Formula; Symmetry; System; Functional; Remark; Result
VCdTlO₄; No. 11; -; r2SCAN+rVV10; -; "m_e* at 6° from a 1.3 m₀; electron mass parallel to the b-axis 3.1 m₀; conduction-band effective mass at 6° from the normal to the (001) plane 4.1 m₀"
PtS2O8; C2/m; -; G0W0+BSE; -; "energy of the lowest optically active exciton 4.274 eV; BSE refractive index at 589 nm 1.844"
Tl2GaAlTe4; I-42m; temperature: 600, bands: hse06, carriers: electrons, doping: 19; strained cells' levels (r2SCAN, without spin-orbit coupling); -; electron deformation potential 3.9 eV
WMoSe2S2; P-6m2; -; r2SCAN+rVV10; -; "zz component of the W electric-field-gradient tensor in its principal axis system -18.9 ×10²¹ V/m²; η of the EFG at W 0.00; zz component of the Mo electric-field-gradient tensor in its principal axis system -5.92 ×10²¹ V/m²; η of the EFG at Mo 0.00; magnitude of the Mo quadrupole coupling constant 3.15 MHz; frequency of the uppermost Mo NQR line 0.945 MHz"
CdAg₂SiSe₂S₂ (001); No. 5; a half layer of Cd termination above Se, from the bulk band edges; DFT-r2SCAN; -; surface EA 4.46 eV
CdP2; Pna21; -; derived from HSE06 and from an estimate of the branch point (r2SCAN+rVV10); -; shifted CNL position E_CNL − E_V 0.667 eV
Fe₃MgC; No. 221; neutral Mg monovacancy, 35 atoms per supercell, pure elements as reference; DFT-r2SCAN; doubtful; E_form 2.00 eV
NbRb₂SeCl₅; No. 107; W substitutional on Nb, 1 out of 4; DFT-PBEsol; -; "calculated widest DOS gap near the Fermi level E_F 1.121 eV; calculated gap between the highest occupied and lowest unoccupied levels 0.181 eV"
Rb₂O₂; No. 71; -; r2SCAN shifted to the HSE06 gap; -; "photon energy hν at the 1 per micron onset of direct absorption 3.85 eV; calculated absorption edge offset above E_g 0.45 eV; photon energy hν at the 10 per micron onset of direct absorption 4.91 eV; direct absorption coefficient at 589 nm 0.00 per μm; limiting efficiency of a 0.5-micrometre-thick solar cell based on the direct absorption spectrum 0.6 %"
SnCu₂CsCl₈; No. 2; -; r2SCAN+rVV10 shifted to the HSE06 gap; -; "static index of refraction (electronic only) 2.15; ε_∞ 4.62; RI at 589 nm 1.94; birefringence Δn at long wavelengths 0.583; Δn at 589 nm 0.309; photon energy hν at the 1 per micron onset of direct absorption 0.96 eV"
CoGaAlO4; P4122; -; r2SCAN+U; -; "modulus of elasticity in shear 90.2 GPa; elastic modulus (E) 236 GPa; Poisson's ratio (μ) 0.31; mass density 5.23 g cm⁻³; bulk modulus of elasticity 204 GPa; universal elastic anisotropy index 0.82"
IrAlSr₂O₆ (110); No. 225; -; DFT-r2SCAN; -; surface formation energy 1.48 J m⁻²